Calculated properties

Crystal, Symmetry, Case, Method, Remark, Result
orthorhombic silicon(IV) selenide, -, "As-for-Se substitution, at the chemical potential limit most favorable to the defect", r²SCAN+rVV10 with HSE06 band edges, -, ΔE_f(q = +1) with the Fermi energy at the VBM 0.75 eV; ΔE_f(q = 0) with the Fermi energy at the VBM 1.11 eV; ΔE_f(q = -1) with the Fermi energy at the VBM 2.65 eV
ilmenite-type magnesium metastannate, -, "Sn vacancy, at the chemical potential limit most favorable to the defect", r²SCAN with HSE06 band edges, -, ΔE_f(q = +4) with the Fermi energy at the VBM 3.76 eV; ΔE_f(q = +2) with the Fermi energy at the VBM 4.20 eV; ΔE_f(q = +1) with the Fermi energy at the VBM 5.06 eV; ΔE_f(q = 0) with the Fermi energy at the VBM 6.95 eV; ΔE_f(q = -3) with the Fermi energy at the VBM 14.44 eV; ΔE_f(q = -4) with the Fermi energy at the VBM 18.52 eV
MgCuP, Pnma, "P vacancy, at the chemical potential limit most favorable to the defect", r²SCAN with HSE06 band edges, -, ΔE_f(q = +1) with the Fermi energy at the VBM 2.06 eV; ΔE_f(q = 0) with the Fermi energy at the VBM 2.52 eV
HfS2 (hafnium disulphide), R-3m, "interstitial H atom, at the chemical potential limit most favorable to the defect", r²SCAN+rVV10 with HSE06 band edges, further charges may be stable, ΔE_f(q = +1) with the Fermi energy at the VBM -0.03 eV; ΔE_f(q = -1) with the Fermi energy at the VBM 3.38 eV
AgCuCdSiTe4, I-4, "Si vacancy, at the chemical potential limit most favorable to the defect", r²SCAN+rVV10 with HSE06 band edges, -, ΔE_f(q = +2) with the Fermi energy at the VBM 1.76 eV; ΔE_f(q = +1) with the Fermi energy at the VBM 2.19 eV
1T-zirconium(IV) sulfide, P-3m1, "Nd-for-Zr substitution, at the chemical potential limit most favorable to the defect", r²SCAN+rVV10 with HSE06 band edges, further charges may be stable, ΔE_f(q = +2) with the Fermi energy at the VBM 1.58 eV; ΔE_f(q = +1) with the Fermi energy at the VBM 2.12 eV; ΔE_f(q = -1) with the Fermi energy at the VBM 2.63 eV
CuP2Se, Pbca, "Se vacancy, in the growth that favours it most", r²SCAN+rVV10 with HSE06 band edges, -, ΔE_f(q = 0) with the Fermi energy at the VBM 1.47 eV
BiIn3S4, Cc, "interstitial H, in the growth that favours it most", r²SCAN+rVV10 with HSE06 band edges, -, ΔE_f(q = +1) with the Fermi energy at the VBM 0.00 eV; ΔE_f(q = 0) with the Fermi energy at the VBM 1.19 eV; ΔE_f(q = -1) with the Fermi energy at the VBM 2.91 eV